Calculated properties

compound & symmetry & method & result \\
\hline
Zr2Au3Al4 & Cmce & r2SCAN & volume of the unit cell (36 atoms) 631.8 Å³; volume per atom 17.55 Å³ \\
barium rhenium fluoride BaReF$_{6}$ & R$\bar{3}$m & r2SCAN & volume of the unit cell (hexagonal axes) 357.8 Å³; number of formula units Z 3; volume per atom 14.91 Å³ \\
HgMgZn$_{4}$S$_{4}$Se$_{2}$ & Cm & r2SCAN & volume of the unit cell 530.4 Å³; number of formula units Z 2; volume per atom 22.10 Å³ \\
Ir$_{3}$ZnGa$_{2}$ intermetallic & P4/mmm & MACE-MPA-0 (machine-learned potential) & volume of the unit cell 84.37 Å³; number of atoms in the cell 6 \\
LiLu3Cu2S6 & P31m & r2SCAN & volume of the unit cell 239.3 Å³; number of formula units Z 1 \\
uranium nitride U$_{2}$N$_{3}$ & P$\bar{3}$m1 & PBEsol & volume of the unit cell (5 atoms) 65.73 Å³ \\
strontium mercury phosphide Sr$_{3}$Hg$_{2}$P$_{4}$ & C2/m & r2SCAN & volume of the unit cell (18 atoms) 447.9 Å³; volume per atom 24.88 Å³ \\
Ga$_{3}$AlAs$_{3}$Sb & R3m & r2SCAN & volume of the unit cell (hexagonal axes) 582.9 Å³; number of formula units Z 3; volume per atom 24.29 Å³ \\